Y₂FeRu₃As₂P₂ (space group C2, #5) by MACE-MPA-0 (machine-learned potential) -> unit cell volume 326.0 Å³, number of atoms in the cell 20, volume per atom 16.30 Å³
calcium thallium bromide CaTl₂Br₄ (space group C2/m, #12) by SevenNet-l3i5 (machine-learned potential) -> unit-cell volume (14 atoms) 503.9 Å³, volume per atom 35.99 Å³
aluminum bismuth oxide AlBiO₃ (space group C2/m, #12) by SevenNet-0 (machine-learned potential) -> unit cell volume 249.4 Å³, number of formula units Z 4, volume per atom 12.47 Å³
barium manganese phosphide BaMnP (space group P4/nmm, #129) by SevenNet-0 (machine-learned potential) -> cell volume (6 atoms) 147.3 Å³
strontium lanthanum oxide Sr₂La₂O₅ (space group Cmce, #64) by PBEsol -> unit cell volume (Z = 4) 558.8 Å³, volume per atom 15.52 Å³
CaInNH₂ (space group P-6m2, #187) by PBE+D3(BJ) -> volume of the unit cell (5 atoms) 96.92 Å³
titanium oxide Ti₃O₄ (space group C2/m, #12) by r2SCAN+U -> unit cell volume 306.0 Å³, number of atoms in the cell 28
BaCaHf7O16 (space group R3) by r2SCAN0 -> unit cell volume (hexagonal axes) 933.8 Å³, number of formula units Z 3, volume per atom 12.45 Å³